According to r²SCAN+rVV10, triclinic C20H22CuN4O8 [P-1] has a θCW of 0.005 K. At the r²SCAN+U level, trigonal AgMnScCl6 [P-31c] shows a θCW of -3.5 K. At the r²SCAN+U level, trigonal GdAg2CrO4 [P-3m1] shows a θCW of -12 K. At the r2SCAN meta-GGA level, orthorhombic MnSe [Amm2] shows a θCW of -1330 K. Experiment gives MnSe (α, Fm-3m) a Curie-Weiss temperature of -361 K (magnetic susceptibility). According to r²SCAN+U, elpasolite Rb2NaFeF6 has a θCW of -4.2 K. According to r²SCAN+U+rVV10, monoclinic BiCrCl6 [C2] has a θCW of -5.0 K. At the r²SCAN+U level, KMn(CO3)F [P-6c2] shows a θCW of -60 K. According to r2SCAN meta-GGA, tetragonal Rh2Pt9Cu [P4/mmm] has a θCW of 89 K. According to r²SCAN+U+rVV10, triclinic C10H16CoO10 [P-1] has a θCW of -1.9 K. At the r2SCAN meta-GGA level, monoclinic Ag2Mn2GeS6 [C2/m] shows a θCW of -32 K. At the r2SCAN meta-GGA level, rhombohedral CoCr2GeO6 [R3] shows a θCW of -117 K. According to r2SCAN meta-GGA, monoclinic KGd(BH4)4 [P21/c] has a θCW of 0.25 K. At the r²SCAN+rVV10 level, C12H22CoO6 [P-1] shows a θCW of -0.68 K. At the r2SCAN meta-GGA level, tetragonal FeRhGa2 [P4/mmm] (remark: With all its spins parallel, the crystal lies 61 meV per spin above this order in r2SCAN, which is far less than in the model. So its spins don't follow the model, and none of these values can be relied on) shows a θCW of -898 K, a width of the magnon spectrum of 259 meV, a spin-wave velocity along the fastest direction of 130 km/s and a lowest magnon propagation speed of 49 km/s. According to r2SCAN meta-GGA, hexagonal La2In [P-6m2] (remark: With all its spins parallel, the crystal lies 9.4 meV per spin above this order in r2SCAN, which is far more than in the model. So its spins don't follow the model, and none of these values can be relied on) has a θCW of 498 K.